First-principles data

AcScO$_{3}$ (space group R-3c) by r2SCAN+rVV10 -> net magnetic moment 0.0 μB/atom
Ba$_{2}$ZnSb$_{2}$ (space group Cmc2$_{1}$), 300 K by r2SCAN+rVV10 -> median free path (heat carriers) 16 nm, median speed (heat carriers) 1.6 km/s, median lifetime (heat carriers) 8.8 ps
PdAu (space group Pm-3m), 197Au Mössbauer spectrum by DFT-r2SCAN -> quadrupole splitting (Au) 0.00 mm/s
WIrCu (space group I4mm) by DFT-r2SCAN -> density 17.31 g/cm³, mean distance to the nearest neighbour 2.638 Å, lattice constant a 3.195 Å, lattice constant c 8.263 Å, mean distance from the Ir site to its 14 nearest neighbours 2.816 Å